Crystal; Space group; Theory; Fermi speed [10⁵ m/s]
V-phase Sc2AlSi2; -; DFT-r2SCAN; 4.81
Y3Pa2Ir3; P63/mcm; DFT-r2SCAN; 1.65